Calculated properties

With DFT (r2SCAN), we obtain for Ta2VPt (Ama2) a total spin moment of 0.00 μB per formula unit.

With DFT (r2SCAN), we obtain for orthorhombic Hf3O4F4 (Cmmm) a total spin moment of 0.00 μB per formula unit.

With DFT (r2SCAN), we obtain for hexagonal LuCuS2 (P63mc) a total spin moment of 0.00 μB per formula unit.

Calculations on orthorhombic RhPS (Pca21) with r²SCAN+rVV10 yield a total spin moment of 0.00 μB per formula unit.